Calculated properties

When Rh2GeAs [Pmn21] is calculated with r²SCAN, the electrons per atom (filled shells, As 4s) is 1.6, the band centre from the Fermi level (filled shells, As 4s) is -12.13 eV, the electrons per atom (filled shells, As 4p) is 3.3 and the band centre from the Fermi level (filled shells, As 4p) is -4.68 eV.